Computed values

Pb6Se5 [#12], conduction-band electrons | HSE06 + SOC | thermopower S with 1e+18 carriers/cm³ at 600 K: -15 uV/K | thermopower S with 1e+19 carriers/cm³ at 600 K: -16 uV/K | thermopower S with 1e+20 carriers/cm³ at 600 K: -26 uV/K | thermopower S with 1e+21 carriers/cm³ at 600 K: -49 uV/K
VZnGa2, thin (100)-oriented layer, roughly 9 Å in thickness, outermost V sites occupied by Ti | PBEsol | mean NN distance: 2.590 Å | thickness between the outermost atoms: 7.521 Å | separation between a replacement atom and the closest atom in the rest of the thin film: 2.620 Å
CuMg4O5 [C2/m] | r2SCAN | square root of the per-axis mean-square displacement (MSD) of Cu at 0 K: 0.039 Å | square root of the per-axis mean-square displacement (MSD) of Mg at 0 K: 0.048 Å | square root of the per-axis mean-square displacement (MSD) of O at 0 K: 0.052 Å
Ca2MgNi2 [C2/c] | r2SCAN | absolute value of eQV_zz/h at the magnesium nucleus: 6.81 MHz | highest ν_NQR(Mg): 1.94 MHz | electric field gradient Vzz at Ni: 0.82 ×10²¹ V/m² | η of the EFG at Ni: 0.34 | absolute value of eQV_zz/h at the nickel nucleus: 3.23 MHz | highest ν_NQR(Ni): 1.64 MHz